When Ti12O23(O2) [Cm] (gap: HSE06, wavelength: 589, thickness: 500) is calculated with DFT-r2SCAN, the calculated E$_P$ at the smallest direct gap is 0.00 eV.
We ran r²SCAN+rVV10 on C$_{21}$H$_{15}$BrOS [P$\bar{1}$] and found that its atomic volume is 10.3 A^3/atom.